DFT results

According to r2SCAN+rVV10, hexagonal TaB$_{2}$ has a unit cell volume of 27.24 Å³, a number of formula units Z of 1 and a volume per atom of 9.080 Å³.
At the r2SCAN+rVV10 level, Co3NiAl4 in P3m1 shows a unit cell volume (Z = 1) of 101.8 Å³ and a volume per atom of 12.72 Å³.
According to MACE-MPA-0 (machine-learned potential), B$_{4}$N$_{3}$P in Cm has a unit-cell volume (Z = 2) of 119.8 Å³ and a volume per atom of 7.487 Å³.
According to GGA-PBEsol, Au$_{2}$Cr in Pnma (remark: not the ground state) has a cell volume V of 195.4 Å³ and a number of atoms in the cell of 12.
According to r²SCAN, Al$_{5}$Mn in P-62m has a unit cell volume of 89.28 Å³, a number of formula units Z of 1 and a volume per atom of 14.88 Å³.
At the PET-OMat-S+D3(BJ) (machine-learned potential) level, In$_{3}$GaSb$_{2}$As$_{2}$ in Pmm2 shows a unit-cell volume (8 atoms) of 241.4 Å³ and a volume per atom of 30.17 Å³.
At the r²SCAN level, GaIr in Pnma shows a conventional cell volume (8 atoms) of 120.8 Å³ and a volume per atom of 15.10 Å³.
According to PBE+D3(BJ), HgPb$_{2}$I$_{6}$ in P3m1 has a unit cell volume (9 atoms) of 356.3 Å³ and a volume per atom of 39.58 Å³.
According to GGA-PBEsol, chalcopyrite GaCuSe$_{2}$ has a cell volume V (Z = 4) of 343.5 Å³ and a volume per atom of 21.47 Å³.
According to r²SCAN, Zr$_{4}$B$_{2}$SbS in P-6m2 has a volume of the conventional unit cell of 142.4 Å³, a number of atoms in the cell of 8 and a volume per atom of 17.80 Å³.
At the r2SCAN+D4 level, Sc$_{2}$YTe$_{2}$Br$_{5}$ in P-1 shows a unit cell volume (Z = 2) of 689.8 Å³.
At the HSE06 level, TiCuTlSe$_{3}$ in P2$_{1}$/m shows a cell volume of 278.4 Å³ and a number of atoms in the cell of 12.
According to PBEsol+SOC, MoAl in C2/m has a cell volume of 180.3 Å³ and a number of formula units Z of 6.
According to MS-PBEl, ZnRuZrHf in I4/mmm has a unit cell volume (Z = 4) of 280.7 Å³.
At the r²SCAN level, YGaIn$_{2}$N$_{4}$ in Pm shows a unit-cell volume (Z = 1) of 120.4 Å³.
At the r2SCAN+rVV10 level, Al3BSb4 in R3m shows a unit cell volume (hexagonal axes, 24 atoms) of 635.1 Å³.
According to PET-OMAD-S (machine-learned potential), ZrTi$_{2}$PbS$_{6}$ in P4/mmm has a conventional cell volume of 194.8 Å³ and a number of atoms in the cell of 10.
According to PET-OMat-S (machine-learned potential), CoCrLi$_{2}$P$_{2}$ in P-4m2 has a volume of the unit cell (6 atoms) of 83.11 Å³ and a volume per atom of 13.85 Å³.
At the LDA level, HgCd$_{4}$S$_{5}$ in Imm2 shows a unit cell volume of 475.3 Å³ and a number of formula units Z of 2.
At the HSE06 level, NbWC$_{2}$ in R3m shows a volume of the conventional unit cell (hexagonal axes) of 128.9 Å³ and a number of formula units Z of 3.
According to GGA-PBE, Al$_{4}$AsSb$_{3}$ in Cm has a cell volume V of 460.3 Å³ and a number of formula units Z of 2.
At the r²SCAN level, CsCl-type AlNi shows a conventional cell volume of 23.48 Å³ and a number of atoms in the cell of 2.
At the r²SCAN level, Au$_{2}$CeSi$_{2}$ in I4/mmm shows a unit cell volume (Z = 2) of 191.2 Å³.
According to r2SCAN+rVV10, Pt$_{5}$S$_{4}$ in P2$_{1}$/c has a cell volume of 300.1 Å³ and a number of atoms in the cell of 18.
According to r²SCAN, Ru$_{2}$Fe$_{3}$Mn$_{3}$Zr$_{2}$Sc$_{2}$ in P-6m2 has a conventional cell volume of 188.4 Å³ and a number of atoms in the cell of 12.
According to GGA-PBE, Ni$_{12}$Cr$_{2}$P$_{7}$ in P-6 has a volume of the unit cell (Z = 1) of 241.5 Å³.
At the r²SCAN level, Pt$_{8}$RhLa$_{3}$ in R-3m shows a conventional cell volume (hexagonal axes, Z = 3) of 689.8 Å³.
At the LDA level, Rh shows a volume of the unit cell of 53.00 Å³, a number of atoms in the cell of 4 and a volume per atom of 13.25 Å³.
At the GGA-PBEsol level, ReTa$_{4}$ in R-3m shows a volume of the unit cell (hexagonal axes) of 252.9 Å³ and a number of atoms in the cell of 15.
According to WC, MgCa$_{2}$BaO in P4/mmm has a conventional cell volume of 132.6 Å³, a number of atoms in the cell of 5 and a volume per atom of 26.51 Å³.
At the r2SCAN+U level, WCr$_{3}$O$_{8}$ in P2 shows a unit cell volume (12 atoms) of 120.6 Å³.
According to GGA-PBE, In4SbP3 in P-43m has a unit cell volume of 230.4 Å³ and a number of atoms in the cell of 8.